Calculated properties

| Crystal | Space group | Theory | Result | expt. |
|---|---|---|---|---|
| RbPbSnBr5 | C2/c | r²SCAN+rVV10 | convex hull distance ΔE_hull 81 meV/atom; energy of cohesion 3.01 eV/atom; mass density 4.41 g cm⁻³; DFT+SOC formation energy -1.123 eV/atom | - |
| Ca2CeHfN4 | P2/m | r2SCAN meta-GGA | convex hull distance ΔE_hull 33 meV/atom; energy of cohesion 5.84 eV/atom; mass density 6.61 g cm⁻³; DFT+SOC formation energy -1.638 eV/atom | - |
| K2BaCr2O8 | R-3m | r2SCAN meta-GGA | convex hull distance ΔE_hull 0.0 meV/atom; energy of cohesion 4.94 eV/atom; mass density 3.68 g cm⁻³ | density = 3.63 g/cm³ (hexagonal, 298 K) |
| BaLaSe2F | P4/nmm | r²SCAN+rVV10 | convex hull distance ΔE_hull 115 meV/atom; energy of cohesion 5.42 eV/atom; mass density 5.36 g cm⁻³ | - |
| beta-BeI2 | - | r²SCAN+rVV10 | convex hull distance ΔE_hull 0.0 meV/atom; energy of cohesion 2.91 eV/atom; mass density 4.41 g cm⁻³; DFT+SOC formation energy -0.631 eV/atom | BeI2 (phase not stated): cohesive energy = 2.52 eV per atom (heats of formation), density = 4.36 g/cm³ (calculated density), formation enthalpy = -192.5 kJ/mol, or -0.665 eV/atom (298.15 K) |
| In2WO6 | P212121 | r2SCAN meta-GGA | convex hull distance ΔE_hull 8 meV/atom; energy of cohesion 5.36 eV/atom; mass density 7.65 g cm⁻³; DFT+SOC formation energy -2.041 eV/atom | - |
| ZrO(SeO4) | C2/c | r2SCAN meta-GGA | convex hull distance ΔE_hull 65 meV/atom; energy of cohesion 5.09 eV/atom; mass density 4.00 g cm⁻³ | - |
| Cs2KNp3O12 | R-3m | r2SCAN meta-GGA | convex hull distance ΔE_hull 27 meV/atom; energy of cohesion 5.36 eV/atom; mass density 5.91 g cm⁻³; DFT+SOC formation energy -2.669 eV/atom | - |
| Pd(O2)F2 | P-1 | r²SCAN+rVV10 | convex hull distance ΔE_hull 38 meV/atom; energy of cohesion 3.27 eV/atom; mass density 4.78 g cm⁻³ | - |
| CaCeAc2P4 | P2/m | r²SCAN+rVV10 | convex hull distance ΔE_hull 55 meV/atom; energy of cohesion 5.13 eV/atom; mass density 5.68 g cm⁻³; DFT+SOC formation energy -1.578 eV/atom | - |
| C8H11N3O3S | P-1 | r²SCAN+rVV10 | convex hull distance ΔE_hull 235 meV/atom; energy of cohesion 4.63 eV/atom; mass density 1.52 g cm⁻³ | - |
| PdC10N2H10Cl4 | C2/m | r²SCAN+rVV10 | convex hull distance ΔE_hull 180 meV/atom; energy of cohesion 4.68 eV/atom; mass density 2.22 g cm⁻³ | - |
| Ba4ScPu3O12 | C2/m | r²SCAN+U | convex hull distance ΔE_hull 31 meV/atom; mass density 7.80 g cm⁻³ | - |
| C16H18O2 | Fdd2 | r²SCAN+rVV10 | convex hull distance ΔE_hull 162 meV/atom; energy of cohesion 4.89 eV/atom; mass density 1.26 g cm⁻³ | - |
| C12H17IO3 | P21 | r²SCAN+rVV10 | convex hull distance ΔE_hull 152 meV/atom; energy of cohesion 4.56 eV/atom; mass density 1.76 g cm⁻³; DFT+SOC formation energy -0.253 eV/atom | - |
| Na6CrP4 | P63mc | r2SCAN meta-GGA | convex hull distance ΔE_hull 49 meV/atom; energy of cohesion 2.59 eV/atom; mass density 2.12 g cm⁻³ | - |
| BaBi2O4 | R-3m | r²SCAN+rVV10 | convex hull distance ΔE_hull 96 meV/atom; energy of cohesion 4.46 eV/atom; mass density 7.26 g cm⁻³; DFT+SOC formation energy -1.677 eV/atom | - |
| PbUHfS6 | P-31c | r²SCAN+rVV10 | convex hull distance ΔE_hull 97 meV/atom; energy of cohesion 5.09 eV/atom; mass density 5.92 g cm⁻³; DFT+SOC formation energy -1.274 eV/atom | - |
| LiAgInF5 | C2/c | r2SCAN meta-GGA | convex hull distance ΔE_hull 25 meV/atom; energy of cohesion 3.89 eV/atom; mass density 4.74 g cm⁻³ | - |
| Ag3TaTe2Se2 | Cmm2 | r²SCAN+rVV10 | convex hull distance ΔE_hull 73 meV/atom; energy of cohesion 3.86 eV/atom; mass density 6.25 g cm⁻³; DFT+SOC formation energy -0.322 eV/atom | - |
| Ba2CrO5 | I4mm | r2SCAN meta-GGA | convex hull distance ΔE_hull 96 meV/atom; energy of cohesion 5.25 eV/atom; mass density 5.07 g cm⁻³ | - |
| RuAs4 | P-1 | r2SCAN meta-GGA | convex hull distance ΔE_hull 30 meV/atom; energy of cohesion 3.80 eV/atom; mass density 6.99 g cm⁻³ | - |
| RbCrF4 | C2/c | r²SCAN+U | convex hull distance ΔE_hull 1 meV/atom; mass density 4.00 g cm⁻³ | - |
| Ca2CuO2Br | R-3m | r2SCAN meta-GGA | convex hull distance ΔE_hull 18 meV/atom; energy of cohesion 4.83 eV/atom; mass density 3.73 g cm⁻³ | - |